Simulation summary

Within HSE06, ZrTiZn₄ (F-43m) is found to have a total magnetic moment of 2.67 μB per formula unit. Ta5GeB2 (I4/mcm) was studied in r2SCAN, where its net moment equals 0.00 μB per formula unit. LiCoN (Pmma) was studied in r2SCAN+rVV10, where its total magnetic moment equals 0.00 μB/formula unit. Within r2SCAN+rVV10, ScZr₄Te₈ (R-3m) is found to have a total magnetic moment per formula unit of 0.00 μB. Ti₃Fe₈Sn (R3m) was studied in r2SCAN, where its magnetic moment equals 15.4 μB/formula unit. CuBSeS (Pna2₁) was studied in r2SCAN, where its total magnetic moment equals 0.00 μB/formula unit. Within r2SCAN, Zr₄SiN₂ (Cmcm) is found to have a total spin moment of 0.00 μB per formula unit. Within r2SCAN, SrRhBi (Pnma) is found to have a net moment per formula unit of 0.00 μB. CuZrF6 (P-3) was studied in r2SCAN+D3(BJ) (remark: another spin order may be lower), where its magnetic moment equals 1.00 μB/formula unit. Within r2SCAN+rVV10, Al4PS2Br5 (Cmc21) is found to have a total magnetic moment of 0.00 μB/formula unit. Within r2SCAN, HfTiPd₆ (P6₃/mmc) is found to have a total spin moment of 0.00 μB per formula unit. Within r2SCAN, Ba₂ZnPuO₆ (Fm-3m) is found to have a net moment per formula unit of 0.00 μB. Within r2SCAN+rVV10, PbAu₂O₅ (Cmcm) is found to have a magnetic moment of 0.11 μB per formula unit. Within PBE, GdPd₇Si (F-43m) is found to have a net moment per formula unit of 7.09 μB. GaSn₂Sb (I-42d) was studied in r2SCAN+rVV10, where its magnetic moment equals 0.00 μB/formula unit. Within PBEsol, Cu₅NiO₈ (R-3m) is found to have a magnetic moment of 0.00 μB/formula unit. Mg₂NiO₃ (C2/m) was studied in r2SCAN+U+rVV10, where its magnetic moment per formula unit equals 0.00 μB. Within PBEsol, Fe2IrNi3B6 (Amm2) (remark: another spin order may be lower) is found to have a total magnetic moment of 2.48 μB/formula unit. Within PBEsol, NaFeSb2O6 (R3) (remark: not the ground state; doubtful: it relaxed to a cell whose proportions differ from the given one's by over 8%) is found to have a net moment of 5.0 μB/formula unit. Ga4SnSb2S (I-42m) was studied in r2SCAN+rVV10, where its total magnetic moment per formula unit equals 0.00 μB. Within r2SCAN, Eu₂PdH₄ (Pnma) is found to have a total spin moment of 14.0 μB/formula unit. NiGaSnSiO₆ (R3) was studied in PBEsol (remark: another spin order may be lower), where its net magnetic moment per formula unit equals 1.49 μB. Ni₃Cu (I4/mmm) was studied in TM, where its magnetic moment equals 1.67 μB per formula unit. Within LDA, FeRh3Al2 (P4/mmm) is found to have a net magnetic moment of 3.99 μB per formula unit. CaAl2O4 (P21/m) was studied in PBE0, where its total magnetic moment per formula unit equals 0.00 μB. Zr₂Ni₂In (P4/mbm) was studied in r2SCAN, where its magnetic moment equals 0.00 μB per formula unit. Within HSEsol, CsLi₂Bi (Pmmn) is found to have a total spin moment per formula unit of 0.00 μB. Within LDA, NbVRh₄Sn₂ (Cmmm) (remark: not the ground state) is found to have a net magnetic moment of 1.72 μB per formula unit. Fe₂As (P4/nmm) was studied in r2SCAN+rVV10 (remark: in its own antiferromagnetic order), where its total spin moment equals 0.00 μB/formula unit. EuMg₂F₆ (Fm-3m) was studied in r2SCAN, where its total magnetic moment equals 7.00 μB per formula unit. PdBi₂ (I4/mcm) was studied in r2SCAN, where its magnetic moment equals 0.00 μB per formula unit. Within r2SCAN, Mg₃Zr (P4/mmm) is found to have a net magnetic moment of 0.00 μB per formula unit.